DFT results

MgZn2Te3 (space group P3m1) by PET-OMAD-S (machine-learned potential) => lowest Γ-point phonon frequency excluding acoustic modes (imaginary reported as negative) 35.24 cm⁻¹, mean coefficient of linear thermal expansion at room temperature 7.546 ×10⁻⁶ K⁻¹, linear thermal expansion coefficient perpendicular to the c axis at room temperature 10.84 ×10⁻⁶ K⁻¹, c-axis coefficient of thermal expansion (CTE) at room temperature 0.952 ×10⁻⁶ K⁻¹, overall Grueneisen parameter (T = 300 K) 0.731, C_p(300 K) 143.70 J/(mol K)
reidite (ZrSiO4) (space group I41/a) by PET-OMAD-S (machine-learned potential) => lowest Γ-point phonon frequency excluding acoustic modes (imaginary reported as negative) 192.6 cm⁻¹, mean coefficient of linear thermal expansion at room temperature 4.638 ×10⁻⁶ K⁻¹, overall Grueneisen parameter (T = 300 K) 1.135, C_p(300 K) 100.98 J/(mol K), entropy at 298.15 K 80.40 J/(mol K); vs lab value: ZrSiO4 (zircon, I41/amd): linear thermal expansion coefficient 4.2 10⁻⁶/K (273 to 1273 K, mean over range), Grüneisen parameter 1.071 (298 K), heat capacity 98.4 J/(mol K) (298 K), standard entropy 84 J/(mol K) (298 K)